r²SCAN+U+rVV10 gives Cl4FeKLi [P2_1, monoclinic] a m_e* of 9.70 m₀.
r²SCAN+U predicts that CrNaO7V2 [C2, monoclinic] has a m_e* of 6.00 m₀.
mBJ predicts that LiCuTe [F-43m] has a m_e* of 0.22 m₀.
rVV10 predicts that Mn2GeI6 [C2/m] has a m_e* of 1.40 m₀.
GGA-PBEsol gives B4InNP4 [R3m, rhombohedral] a m_e* of 0.37 m₀.
optB88-vdW gives ordered Ga0.25Al0.75P0.5Sb0.5 [Amm2, orthorhombic] (-3% [001] uniaxial strain) a m_e* of 0.14 m₀.
r²SCAN+D3(BJ) predicts that C8H10FNO [P-1, triclinic] has a m_e* of 2.94 m₀.
r²SCAN+rVV10 gives As2MnSr2 [Cmc2_1, orthorhombic] a m_e* of 0.56 m₀.